First-principles data

ScHfZrAl3 (Imm2, #44)
functional: DFT-PBEsol
volume of the conventional unit cell: 446.5 Å³
number of formula units Z: 4

Ca2Hf3O8 (C2/m)
functional: DFT-PBEsol
volume of the conventional unit cell (Z = 2): 361.4 Å³